Computed values

Task: estimate the r²SCAN result for NbRhIrGa (space group I-4m2).
Answer: unit-cell volume (8 atoms) 119.0 Å³

Q: What does GGA-PBEsol give for vacancy-ordered double perovskite cesium hexachlorotellurate?
A: The cell volume V is 1127 Å³ and the number of atoms in the cell is 36.

Task: estimate the GGA-PBEsol result for ScNi5 (space group Cmmm, #65).
Answer: unit cell volume (Z = 2) 139.0 Å³ and volume per atom 11.58 Å³

Q: What does r²SCAN give for PdAuSb2 (space group P-3m1, #164)?
A: The volume of the conventional unit cell (4 atoms) is 88.92 Å³ and the volume per atom is 22.23 Å³.

Q: What does r²SCAN give for double perovskite barium ferromolybdate (space group Fm-3m, #225)?
A: The volume of the conventional unit cell is 524.8 Å³, the number of atoms in the cell is 40 and the volume per atom is 13.12 Å³.

Q: What does r²SCAN give for Co2NiAl3 (space group P4/mmm, #123)?
A: The volume of the unit cell (Z = 1) is 68.89 Å³.

Q: What does GGA-PBEsol give for Zr2ZnC (space group P6_3/mmc, #194)?
A: The cell volume is 132.5 Å³, the number of formula units Z is 2 and the volume per atom is 16.56 Å³.

Task: estimate the HSEsol result for Mg3ZnS4 (space group P-43m, #215).
Answer: cell volume V 172.3 Å³ and number of atoms in the cell 8

Q: What does r2SCAN-L give for MgV2Ga4 (space group I4/mmm, #139)?
A: The conventional cell volume is 216.6 Å³ and the number of formula units Z is 2.

Task: estimate the r2SCAN+rVV10 result for C6H10Cl4N4Sn (space group P-1, #2).
Answer: cell volume (25 atoms) 330.0 Å³ and volume per atom 13.20 Å³

Task: estimate the r²SCAN result for Pt4Cu4Au5 (space group I4/m, #87).
Answer: volume of the unit cell 391.0 Å³ and number of atoms in the cell 26

Task: estimate the r2SCAN+rVV10+SOC result for TlBiS2 (space group R-3m).
Answer: cell volume (hexagonal axes) 317.9 Å³, number of formula units Z 3 and volume per atom 26.49 Å³

Task: estimate the r2SCAN+rVV10 result for GeSb3Se6 (space group R3).
Answer: conventional cell volume (hexagonal axes, Z = 3) 900.3 Å³

Q: What does r2SCAN+rVV10 give for RnF4 (space group P21/c)?
A: The unit cell volume (Z = 2) is 160.5 Å³.

Q: What does HSE give for Sr3CaZr4O12 (space group P-42m, #111)?
A: The cell volume is 273.7 Å³ and the number of formula units Z is 1.

Task: estimate the PET-OMAD-S (machine-learned potential) result for HfNiSi4 (space group R-3m).
Answer: unit cell volume (hexagonal axes, 18 atoms) 274.6 Å³ and volume per atom 15.26 Å³

Q: What does r²SCAN give for Hf3Zr3FeAl2 (space group P-62m, #189)?
A: The conventional cell volume (Z = 1) is 179.5 Å³ and the volume per atom is 19.94 Å³.

Q: What does SevenNet-l3i5 (machine-learned potential) give for Hg2SeTe (space group R3m)?
A: The cell volume (hexagonal axes, 12 atoms) is 407.5 Å³.

Q: What does r²SCAN give for Ag5Cu (space group Pmmm)?
A: The unit cell volume is 98.20 Å³, the number of formula units Z is 1 and the volume per atom is 16.37 Å³.

Task: estimate the EAM (force field) result for Ti3Al (space group P63/mmc).
Answer: unit cell volume (8 atoms) 137.6 Å³

Q: What does r2SCAN+rVV10 give for IrTaO5 (space group P2_1/c, #14)?
A: The unit cell volume (56 atoms) is 623.3 Å³.

Q: What does PET-MAD-S 1.6 (machine-learned potential) give for HfZrSe3 (space group R-3, #148)?
A: The volume of the unit cell (hexagonal axes) is 706.6 Å³, the number of formula units Z is 6 and the volume per atom is 23.55 Å³.

Task: estimate the r2SCAN+rVV10 result for Sc3InO (space group Pm-3m).
Answer: unit cell volume (5 atoms) 86.35 Å³

Task: estimate the r2SCAN+rVV10 result for technetium(VII) oxide (space group Pbca, #61).
Answer: unit cell volume (Z = 4) 523.4 Å³

Task: estimate the DFT-LDA result for C16 Al2Cu.
Answer: volume of the unit cell (Z = 4) 167.7 Å³

Q: What does r²SCAN give for RaSrCu3AmO7 (space group Pmm2, #25)?
A: The unit cell volume is 173.9 Å³, the number of atoms in the cell is 13 and the volume per atom is 13.38 Å³.

Task: estimate the DFT-LDA result for 1T-hafnium diselenide.
Answer: unit cell volume 69.94 Å³, number of atoms in the cell 3 and volume per atom 23.31 Å³

Task: estimate the r2SCAN+D3(BJ)-ATM result for ZrSnSSe3 (space group Cm).
Answer: cell volume V (Z = 2) 308.9 Å³ and volume per atom 25.74 Å³

Q: What does GGA-PBEsol give for palladium silicide (space group P4/nmm, #129)?
A: The unit cell volume (Z = 2) is 85.93 Å³.

Task: estimate the DFT-LDA result for HfSiC2 (space group Cm).
Answer: conventional cell volume (Z = 10) 483.2 Å³ and volume per atom 12.08 Å³

Task: estimate the GGA-PBEsol result for PbSi4C4Sn (space group Cm, #8).
Answer: cell volume V 272.8 Å³ and number of formula units Z 2

Task: estimate the r²SCAN result for vanadium disulfide (space group I-4m2, #119).
Answer: unit cell volume 438.5 Å³, number of atoms in the cell 24 and volume per atom 18.27 Å³